First-principles data

scandium niobium oxide Sc11Nb3O24 (space group P1), v(O), site 1a at 0.31 0.76 0.12, in the growth that favours it most by r2SCAN with HSE06 band edges (remark: further charges may be stable) → formation energy with Fermi level in mid gap -0.92 eV
strontium zinc phosphide Sr2ZnP2 (space group Ibam), Al(Zn), in the growth that favours it most by r2SCAN+rVV10 with HSE06 band edges → formation energy with Fermi level in mid gap 0.10 eV
CuPdSbS3 (space group P212121), F(S), site 4a at 0.22 0.13 0.91, in the growth that favours it most by r2SCAN with HSE06 band edges (remark: further charges may be stable) → formation energy with Fermi level in mid gap 1.19 eV
strontium magnesium titanium nitride SrMg3TiN4 (space group I41/a), C(N), site 16f at 0.08 0.08 0.69, in the growth that favours it most by r2SCAN with HSE06 band edges → formation energy with Fermi level in mid gap 1.52 eV